Task: estimate the r2SCAN result for BiInMg6 (P4/mmm).
Answer: In 5s projected DOS at the Fermi level (states/eV per In atom) 0.048, In 5p projected DOS at the Fermi level (states/eV per In atom) 0.71, Bi 6s projected DOS at the Fermi level (states/eV per Bi atom) 0.026 and Bi 6p projected DOS at the Fermi level (states/eV per Bi atom) 0.37

Task: estimate the r2SCAN result for Ga2RuLi (Fm-3m).
Answer: Ru 4d projected DOS at the Fermi level (states/eV per Ru atom) 0.81, Ga 4s projected DOS at the Fermi level (states/eV per Ga atom) 0.038 and Ga 4p projected DOS at the Fermi level (states/eV per Ga atom) 0.28

Task: estimate the r2SCAN result for Sc7CCl12 (R3).
Answer: Sc 3d projected DOS at the Fermi level (states/eV per Sc atom) 0.74, C 2p projected DOS at the Fermi level (states/eV per C atom) 0.005 and Cl 3p projected DOS at the Fermi level (states/eV per Cl atom) 0.019

Q: What does r2SCAN give for In2Ni7Ca3 (R-3m)?
A: The Ca 3d projected DOS at the Fermi level (states/eV per Ca atom) is 0.25, the Ni 3d projected DOS at the Fermi level (states/eV per Ni atom) is 0.88, the In 5s projected DOS at the Fermi level (states/eV per In atom) is 0.072 and the In 5p projected DOS at the Fermi level (states/eV per In atom) is 0.48.

Q: What does r2SCAN give for ZnBiBa2O6 (Fm-3m)?
A: The Ba 5d projected DOS at the Fermi level (states/eV per Ba atom) is 0.023, the Bi 6s projected DOS at the Fermi level (states/eV per Bi atom) is 0.001, the Bi 6p projected DOS at the Fermi level (states/eV per Bi atom) is 0.014, the Zn 3d projected DOS at the Fermi level (states/eV per Zn atom) is 0.25 and the O 2p projected DOS at the Fermi level (states/eV per O atom) is 0.82.

Q: What does r2SCAN give for Zn2Pd4Ca3 (C2/m)?
A: The Ca 3d projected DOS at the Fermi level (states/eV per Ca atom) is 0.29, the Pd 4d projected DOS at the Fermi level (states/eV per Pd atom) is 0.14 and the Zn 3d projected DOS at the Fermi level (states/eV per Zn atom) is 0.008.

Q: What does r2SCAN give for Mo3FePtN (P213)?
A: The Mo 4d projected DOS at the Fermi level (states/eV per Mo atom) is 0.70, the Fe 3d projected DOS at the Fermi level (states/eV per Fe atom) is 0.73, the Pt 5d projected DOS at the Fermi level (states/eV per Pt atom) is 0.30 and the N 2p projected DOS at the Fermi level (states/eV per N atom) is 0.10.

Q: What does r2SCAN give for Ti3Mo3Ga2 (R32)?
A: The Ti 3d projected DOS at the Fermi level (states/eV per Ti atom) is 1.05, the Mo 4d projected DOS at the Fermi level (states/eV per Mo atom) is 1.04, the Ga 4s projected DOS at the Fermi level (states/eV per Ga atom) is 0.020 and the Ga 4p projected DOS at the Fermi level (states/eV per Ga atom) is 0.28.

Q: What does r2SCAN give for Mg2RhAu (P4/mmm)?
A: The Rh 4d projected DOS at the Fermi level (states/eV per Rh atom) is 0.38 and the Au 5d projected DOS at the Fermi level (states/eV per Au atom) is 0.034.

Q: What does r2SCAN give for ScTa4C4 (I4/m)?
A: The Sc 3d projected DOS at the Fermi level (states/eV per Sc atom) is 0.31, the Ta 5d projected DOS at the Fermi level (states/eV per Ta atom) is 0.25 and the C 2p projected DOS at the Fermi level (states/eV per C atom) is 0.054.

Q: What does r2SCAN give for PtPd6Ni (P4/mmm)?
A: The Ni 3d projected DOS at the Fermi level (states/eV per Ni atom) is 1.61, the Pd 4d projected DOS at the Fermi level (states/eV per Pd atom) is 1.06 and the Pt 5d projected DOS at the Fermi level (states/eV per Pt atom) is 1.15.

Q: What does r2SCAN give for BaCaIr2N2 (P-4m2)?
A: The Ba 5d projected DOS at the Fermi level (states/eV per Ba atom) is 0.19, the Ca 3d projected DOS at the Fermi level (states/eV per Ca atom) is 0.13, the Ir 5d projected DOS at the Fermi level (states/eV per Ir atom) is 0.42 and the N 2p projected DOS at the Fermi level (states/eV per N atom) is 0.20.

Task: estimate the r2SCAN+rVV10 result for Y6SbAs3Se2 (C2/m).
Answer: Y 4d projected DOS at the Fermi level (states/eV per Y atom) 0.47, Sb 5s projected DOS at the Fermi level (states/eV per Sb atom) 0.002, Sb 5p projected DOS at the Fermi level (states/eV per Sb atom) 0.10, As 4s projected DOS at the Fermi level (states/eV per As atom) 0.003, As 4p projected DOS at the Fermi level (states/eV per As atom) 0.069 and Se 4p projected DOS at the Fermi level (states/eV per Se atom) 0.065

Task: estimate the r2SCAN+rVV10 result for Bi2SbSe4 (C2/m).
Answer: Bi 6s projected DOS at the Fermi level (states/eV per Bi atom) 0.007, Bi 6p projected DOS at the Fermi level (states/eV per Bi atom) 0.33, Sb 5s projected DOS at the Fermi level (states/eV per Sb atom) 0.007, Sb 5p projected DOS at the Fermi level (states/eV per Sb atom) 0.70 and Se 4p projected DOS at the Fermi level (states/eV per Se atom) 0.089

Q: What does r2SCAN give for GaZn2Ag8 (C2/m)?
A: The Ag 4d projected DOS at the Fermi level (states/eV per Ag atom) is 0.041, the Zn 3d projected DOS at the Fermi level (states/eV per Zn atom) is 0.004, the Ga 4s projected DOS at the Fermi level (states/eV per Ga atom) is 0.099 and the Ga 4p projected DOS at the Fermi level (states/eV per Ga atom) is 0.55.

Q: What does r2SCAN give for AgYGe2 (P4/mmm)?
A: The Y 4d projected DOS at the Fermi level (states/eV per Y atom) is 0.48, the Ag 4d projected DOS at the Fermi level (states/eV per Ag atom) is 0.071, the Ge 4s projected DOS at the Fermi level (states/eV per Ge atom) is 0.053 and the Ge 4p projected DOS at the Fermi level (states/eV per Ge atom) is 0.39.

Q: What does r2SCAN give for FeScGe3 (Pbcm)?
A: The Sc 3d projected DOS at the Fermi level (states/eV per Sc atom) is 0.62, the Fe 3d projected DOS at the Fermi level (states/eV per Fe atom) is 0.69, the Ge 4s projected DOS at the Fermi level (states/eV per Ge atom) is 0.027 and the Ge 4p projected DOS at the Fermi level (states/eV per Ge atom) is 0.26.

Task: estimate the r2SCAN+rVV10 result for Y3ZrBi5 (P63/mcm).
Answer: Y 4d projected DOS at the Fermi level (states/eV per Y atom) 0.33, Zr 4d projected DOS at the Fermi level (states/eV per Zr atom) 0.50, Bi 6s projected DOS at the Fermi level (states/eV per Bi atom) 0.010 and Bi 6p projected DOS at the Fermi level (states/eV per Bi atom) 0.35

Task: estimate the r2SCAN result for Pd2RhTa (P4/mmm).
Answer: Ta 5d projected DOS at the Fermi level (states/eV per Ta atom) 0.31, Rh 4d projected DOS at the Fermi level (states/eV per Rh atom) 0.075 and Pd 4d projected DOS at the Fermi level (states/eV per Pd atom) 0.049

Task: estimate the r2SCAN+U+rVV10 result for Rb4NaMn3Br12 (Im-3m).
Answer: Mn 3d projected DOS at the Fermi level (states/eV per Mn atom) 0.40 and Br 4p projected DOS at the Fermi level (states/eV per Br atom) 0.30

Task: estimate the r2SCAN result for Pd12MnV3 (P4/mmm).
Answer: V 3d projected DOS at the Fermi level (states/eV per V atom) 1.21, Mn 3d projected DOS at the Fermi level (states/eV per Mn atom) 0.14 and Pd 4d projected DOS at the Fermi level (states/eV per Pd atom) 0.44

Q: What does r2SCAN give for NiLaP (P63/mmc)?
A: The La 5d projected DOS at the Fermi level (states/eV per La atom) is 0.73, the La 4f projected DOS at the Fermi level (states/eV per La atom) is 0.057, the Ni 3d projected DOS at the Fermi level (states/eV per Ni atom) is 0.33 and the P 3p projected DOS at the Fermi level (states/eV per P atom) is 0.20.

Task: estimate the r2SCAN result for Er2Co12P7 (P-6).
Answer: Er 5d projected DOS at the Fermi level (states/eV per Er atom) 0.31, Co 3d projected DOS at the Fermi level (states/eV per Co atom) 0.50 and P 3p projected DOS at the Fermi level (states/eV per P atom) 0.15

Task: estimate the r2SCAN result for Sn2Pd3Ca2 (C2/m).
Answer: Ca 3d projected DOS at the Fermi level (states/eV per Ca atom) 0.26, Pd 4d projected DOS at the Fermi level (states/eV per Pd atom) 0.19, Sn 5s projected DOS at the Fermi level (states/eV per Sn atom) 0.044 and Sn 5p projected DOS at the Fermi level (states/eV per Sn atom) 0.49